First-principles data

- intermetallic PtNi5Al2 (space group R-3m): PET-OMat-S (machine-learned potential) unit cell volume (hexagonal axes, 24 atoms) 288.7 Å³
- Cs2CdPbO4 (cesium cadmium lead oxide) (space group P2/m): r²SCAN unit cell volume 145.2 Å³, number of formula units Z 1
- ZnTaNbSb3 (space group I212121): r²SCAN volume of the unit cell 484.1 Å³, number of atoms in the cell 24
- Ta2Nb4C3 (tantalum niobium carbide) (space group P3m1): GGA-PBEsol unit-cell volume (9 atoms) 123.8 Å³
- Na2MgVF7 (sodium magnesium vanadium fluoride) (space group Imma): PBE+U unit cell volume (44 atoms) 577.7 Å³
- ScTi2InN (scandium titanium indium nitride) (space group P4/mmm): GGA-PBEsol volume of the conventional unit cell (Z = 1) 76.12 Å³
- Ba2NdBiO6 (space group C2/m): r²SCAN conventional cell volume 334.4 Å³, number of atoms in the cell 20, volume per atom 16.72 Å³
- Sr2HfRuO6 (space group C2/m): GGA-PBEsol unit-cell volume (Z = 2) 253.5 Å³
- AgMg2AlSe4 (silver magnesium aluminum selenide) (space group Pmn21): r²SCAN conventional cell volume 407.4 Å³, number of atoms in the cell 16
- ordered AlP0.5As0.5 (space group Pmc21): GFN1-xTB (tight binding) volume of the unit cell (8 atoms) 171.5 Å³
- BiIn6Sb2Se3 (space group C2/m): BEEF-vdW unit-cell volume (24 atoms) 693.1 Å³
- Hg4SiGe3 (space group Pmm2): SOGGA conventional cell volume 206.9 Å³, number of formula units Z 1
- HfSnSe3S (space group Cm): HSE06+D3(BJ) cell volume (Z = 4) 570.3 Å³
- KTaO3 (potassium tantalum oxide) (space group Pm-3m): SevenNet-l3i5+D3(BJ) (machine-learned potential) volume of the unit cell 64.47 Å³, number of formula units Z 1, volume per atom 12.89 Å³
- intermetallic BaAg2 (space group P6/mmm): HSEsol volume of the unit cell 87.47 Å³, number of atoms in the cell 3, volume per atom 29.16 Å³
- intermetallic FeCo4Pd2Pt3 (space group Pmm2): GGA-PBEsol volume of the unit cell (Z = 1) 129.2 Å³
- TlCu7Al6O14 (space group R-3): r²SCAN volume of the unit cell (hexagonal axes, Z = 3) 888.7 Å³
- Th2AlAs (thorium aluminum arsenide) (space group Cmcm): r²SCAN cell volume 438.7 Å³, number of atoms in the cell 16
- Na3Ca2USe6 (sodium calcium uranium selenide) (space group C2/m): r²SCAN+rVV10 cell volume V 612.0 Å³, number of atoms in the cell 24, volume per atom 25.50 Å³
- intermetallic IrNi2Cu2 (space group R-3m): GGA-PBEsol conventional cell volume (hexagonal axes, Z = 3) 176.2 Å³, volume per atom 11.75 Å³
- Co2RuSi2 (cobalt ruthenium silicide) (space group Fmmm): LDA unit cell volume (Z = 4) 235.7 Å³
- TiVSi2 (titanium vanadium silicide) (space group Immm): r²SCAN cell volume V (8 atoms) 108.7 Å³, volume per atom 13.59 Å³
- Ta2SiC (space group P4/mmm): GGA-PBEsol unit cell volume 55.16 Å³, number of formula units Z 1
- Mo2SbAs3Te4 (space group P3m1): HSE06+D3 conventional cell volume (Z = 2) 467.0 Å³